DFT results

Boltzmann equation in r2SCAN+U, with Ga's mass set to 52 predicts that CoGa2O4 [Fd-3m] (temperature: 300, mass of: Ga, mass: 52.0) (remark: without scattering by spins) has a directionally averaged κL at 300 K from the r2SCAN+U phonon BTE with one element's mass altered of 24.68 W/m·K, a κL along the highest-κL direction with one element's mass modified (BTE, r²SCAN+U, 300 K) of 24.68 W/m·K, a lattice thermal conductivity along the least conductive direction at 300 K (BTE, r2SCAN+U, atomic mass of one element modified) of 24.68 W/m·K, a lattice thermal conductivity anisotropy ratio κ_max/κ_min at 300 K (BTE, r2SCAN+U, one element's mass changed) of 1.00, an average isotopically pure lattice thermal conductivity at 300 K (BTE, r2SCAN+U, atomic mass of one element modified) of 24.79 W/m·K and a κ_lat(300 K) along the a axis from the BTE with r2SCAN+U force constants and mass substitution on one element of 24.68 W/m·K.
Boltzmann equation in r2SCAN+U, with W's mass set to 52 gives inverse trirutile Cr2WO6 [P42/mnm] (temperature: 300, mass of: W, mass: 52.0) (remark: without scattering by spins) a directionally averaged κL at 300 K from the r2SCAN+U phonon BTE with one element's mass altered of 35.44 W/m·K, a κL along the highest-κL direction with one element's mass modified (BTE, r²SCAN+U, 300 K) of 39.31 W/m·K, a lattice thermal conductivity along the least conductive direction at 300 K (BTE, r2SCAN+U, atomic mass of one element modified) of 33.50 W/m·K, a lattice thermal conductivity anisotropy ratio κ_max/κ_min at 300 K (BTE, r2SCAN+U, one element's mass changed) of 1.17, an average isotopically pure lattice thermal conductivity at 300 K (BTE, r2SCAN+U, atomic mass of one element modified) of 35.93 W/m·K and a κ_lat(300 K) along the a axis from the BTE with r2SCAN+U force constants and mass substitution on one element of 33.50 W/m·K.